Computed values

SrMg2Ga2N4 (Cm) by r2SCAN → hydrostatic piezoelectric coefficient dh 1.3 pC/N, largest shear component of the piezoelectric tensor dij 10.8 pC/N, k²_max (thickness-shear mode) 4.1 %